Calculated properties

Task: estimate the r²SCAN result for TaNbIrPd in Pmmm.
Answer: colour CIELAB (L*) 83, colour CIELAB (a*) -2, colour CIELAB (b*) 4 and colour CIELAB (C*) 4

Task: estimate the r²SCAN result for Ba3Pt2Zn2 in Immm, no. 71.
Answer: colour CIELAB (L*) 76, colour CIELAB (a*) -2, colour CIELAB (b*) 8 and colour CIELAB (C*) 9

Q: What does r²SCAN give for Ag2F5 in C2/c, no. 15?
A: The colour CIELAB (L*) is 62, the colour CIELAB (a*) is 4, the colour CIELAB (b*) is 4 and the colour CIELAB (C*) is 6.

Task: estimate the r²SCAN result for Sc3Cu4Sn2Si2 in Immm.
Answer: colour CIELAB (L*) 76, colour CIELAB (a*) 1, colour CIELAB (b*) -2 and colour CIELAB (C*) 2

Task: estimate the r²SCAN result for U2SeS in R-3m.
Answer: colour CIELAB (L*) 75, colour CIELAB (a*) 0.00, colour CIELAB (b*) 12 and colour CIELAB (C*) 12

Q: What does r²SCAN give for CaRuSi in P4/nmm, no. 129?
A: The colour CIELAB (L*) is 71, the colour CIELAB (a*) is -6, the colour CIELAB (b*) is 7 and the colour CIELAB (C*) is 9.

Q: What does r²SCAN give for SrGa2Al2 in P4/nmm, no. 129?
A: The colour CIELAB (L*) is 80, the colour CIELAB (a*) is 1, the colour CIELAB (b*) is -5 and the colour CIELAB (C*) is 5.

Task: estimate the r²SCAN result for Y2ZnGa3 in Pmm2, no. 25.
Answer: colour CIELAB (L*) 73, colour CIELAB (a*) 2, colour CIELAB (b*) -2 and colour CIELAB (C*) 3

Task: estimate the r²SCAN result for Y2RhIr3Si4 in P-4m2, no. 115.
Answer: colour CIELAB (L*) 77, colour CIELAB (a*) -2, colour CIELAB (b*) 8 and colour CIELAB (C*) 8

Task: estimate the r²SCAN result for CaGaSi in P63/mmc, no. 194.
Answer: colour CIELAB (L*) 70, colour CIELAB (a*) -9, colour CIELAB (b*) -5 and colour CIELAB (C*) 11

Task: estimate the r²SCAN result for Sr2Mg3InSn4 in P-4m2, no. 115.
Answer: colour CIELAB (L*) 78, colour CIELAB (a*) 2, colour CIELAB (b*) -8 and colour CIELAB (C*) 8

Task: estimate the r²SCAN result for Ba2NiAuN in P4/mmm.
Answer: colour CIELAB (L*) 70, colour CIELAB (a*) -4, colour CIELAB (b*) 16 and colour CIELAB (C*) 16